Within r2SCAN+SOC, Lu substituting for Pt (next to 6 Te) in mitrofanovite Pt3Te4 [R-3m] (1 in 21) is found to have a mean density of states in a window of roughly ±0.4 eV centred on E<sub>F</sub> of 0.366 states/eV per atom. La6Zn4AlSn [I4/mmm] was studied in OFR2, where its mean density of states in a window of roughly ±0.4 eV centred on E<sub>F</sub> equals 0.869 states/eV per atom.